Computed values

1. PbGeTe6 in P4/mmm: MACE-MPA-0 (machine-learned potential) cell volume V 257.0 Å³, number of atoms in the cell 8
2. GaAlAsSb in R3m: PBE+D3(BJ) cell volume V (hexagonal axes) 314.4 Å³, number of atoms in the cell 12
3. tetragonal Ti₆Ru₂CoNiCu₂ in I4mm, No. 107: MS0 cell volume V 333.9 Å³, number of formula units Z 2, volume per atom 13.91 Å³
4. trigonal RbLa₃Hf₄Sb₂Te₂O₂₄ in P3̄, No. 147: r²SCAN cell volume V 545.8 Å³, number of atoms in the cell 36
5. 2H-vanadium(IV) selenide: PBE+D3(BJ) cell volume V (6 atoms) 115.1 Å³
6. tetragonal KInS₂ in I4̄m2, No. 119: r²SCAN cell volume V 209.0 Å³, number of atoms in the cell 8, volume per atom 26.13 Å³
7. tetragonal MgZnSiAl₂ in I4mm, No. 107: PET-OMAD-S (machine-learned potential) cell volume V 176.3 Å³, number of atoms in the cell 10
8. SrMg2Pt in R3m: PBEsol cell volume V (hexagonal axes) 306.7 Å³, number of atoms in the cell 12